Q: What does rVV10 give for PbHgS2 [P-6m2]?
A: The cell volume V is 264.0 Å³ and the number of formula units Z is 2.

Q: What does MACE-MPA-0 (machine-learned potential) give for cubic indium metal (In) [Im-3m, No. 229]?
A: The cell volume V is 54.99 Å³, the number of atoms in the cell is 2 and the volume per atom is 27.50 Å³.

Q: What does r²SCAN give for tetragonal GdRu₄Si₃Ta [P4/nmm, No. 129]?
A: The cell volume V is 281.2 Å³ and the number of formula units Z is 2.

Q: What does LDA give for tetragonal AsB₅N₄ [I-4, No. 82]?
A: The cell volume V is 140.8 Å³, the number of formula units Z is 2 and the volume per atom is 7.041 Å³.

Task: estimate the PBEsol result for orthorhombic AuCa₆Pt₅ [Immm, No. 71].
Answer: cell volume V (24 atoms) 494.8 Å³ and volume per atom 20.62 Å³

Task: estimate the r2SCAN+D3(BJ) result for C8H10N14O4 [P-1].
Answer: cell volume V 347.9 Å³ and number of atoms in the cell 36

Task: estimate the MACE-MPA-0 (machine-learned potential) result for Rb2NiF6 [Fm-3m].
Answer: cell volume V (36 atoms) 659.6 Å³ and volume per atom 18.32 Å³

Q: What does TPSS give for orthorhombic BaGe₃S₄ [Cmmm, No. 65]?
A: The cell volume V (Z = 2) is 373.9 Å³ and the volume per atom is 23.37 Å³.

Task: estimate the PET-OMAD-S (machine-learned potential) result for orthorhombic Ag₃NbS₂Te₂ [Cmm2, No. 35].
Answer: cell volume V 455.8 Å³ and number of atoms in the cell 16

Task: estimate the LDA result for bcc elemental sodium.
Answer: cell volume V (2 atoms) 66.08 Å³ and volume per atom 33.04 Å³

Q: What does PET-OMat-S (machine-learned potential) give for orthorhombic Cr₂NiSn₃ [Cmmm, No. 65]?
A: The cell volume V is 227.9 Å³ and the number of atoms in the cell is 12.

Task: estimate the revPBE result for orthorhombic CuInO [Cmme, No. 67] (remark: doubtful: it relaxed to a cell whose proportions differ from the given one's by over 8%).
Answer: cell volume V 230.0 Å³, number of formula units Z 4 and volume per atom 19.16 Å³

Q: What does PET-MAD-S 1.6 (machine-learned potential) give for K2AuBi [F-43m]?
A: The cell volume V is 461.5 Å³ and the number of atoms in the cell is 16.

Q: What does r²SCAN give for hexagonal N₃Re₄Ta [P-6m2, No. 187]?
A: The cell volume V (8 atoms) is 90.16 Å³.

Task: estimate the LDA result for Sn2S3Se [P1] (remark: doubtful: it relaxed to a cell whose proportions differ from the given one's by over 8%).
Answer: cell volume V 156.4 Å³ and number of formula units Z 1

Task: estimate the r²SCAN result for trigonal CHf₆O [P312, No. 149].
Answer: cell volume V 140.4 Å³, number of atoms in the cell 8 and volume per atom 17.55 Å³

Task: estimate the r2SCAN+SOC result for rhombohedral AuCu₂GaHf₄ [R-3m, No. 166].
Answer: cell volume V (hexagonal axes) 424.8 Å³ and number of atoms in the cell 24

Task: estimate the r²SCAN result for rhombohedral LiNSeTh [R-3m, No. 166].
Answer: cell volume V (hexagonal axes) 459.3 Å³ and number of formula units Z 6

Q: What does r2SCAN+rVV10 give for Au3SbSe2S2 [C2]?
A: The cell volume V is 393.6 Å³ and the number of atoms in the cell is 16.

Q: What does r²SCAN give for tetragonal AuPd₂Tl [P4₂/mmc, No. 131]?
A: The cell volume V (Z = 4) is 279.2 Å³.

Q: What does PET-MAD-S 1.6 (machine-learned potential) give for monoclinic AgNa₂S₆Tl₃ [C2/m, No. 12]?
A: The cell volume V (Z = 2) is 520.6 Å³.

Task: estimate the PBE result for HfZr2GeO8 [Amm2].
Answer: cell volume V 272.2 Å³ and number of atoms in the cell 24

Q: What does r²SCAN give for cubic Lu₂MnSe₄ [Fd-3m, No. 227]?
A: The cell volume V is 1483 Å³ and the number of atoms in the cell is 56.

Task: estimate the r²SCAN result for Cu2AlBTe4 [I-4].
Answer: cell volume V (Z = 2) 391.7 Å³ and volume per atom 24.48 Å³

Task: estimate the PBEsol result for α-Mg3Bi2 [P-3m1].
Answer: cell volume V 137.7 Å³ and number of atoms in the cell 5

Task: estimate the r²SCAN result for orthorhombic La₃P₄Pt₄ [Immm, No. 71].
Answer: cell volume V 432.5 Å³ and number of formula units Z 2

Q: What does PBEsol give for monoclinic Co₃Si₂ [C2/m, No. 12]?
A: The cell volume V is 112.4 Å³, the number of formula units Z is 2 and the volume per atom is 11.24 Å³.

Q: What does GFN1-xTB (tight binding) give for orthorhombic HfO₈Ti₃ [Immm, No. 71]?
A: The cell volume V is 232.9 Å³ and the number of formula units Z is 2.

Task: estimate the PBEsol result for monoclinic Ag₂AlCdTe₄ [C2, No. 5].
Answer: cell volume V 494.5 Å³ and number of atoms in the cell 16

Q: What does LDA give for rhombohedral C₂NbTa [R-3m, No. 166]?
A: The cell volume V (hexagonal axes) is 130.2 Å³ and the number of formula units Z is 3.

Task: estimate the PBEsol result for SiGe [R3m].
Answer: cell volume V (hexagonal axes) 511.3 Å³ and number of atoms in the cell 24

Q: What does r²SCAN give for monoclinic Ir₄La₄NiPd [C2/m, No. 12]?
A: The cell volume V is 428.2 Å³ and the number of formula units Z is 2.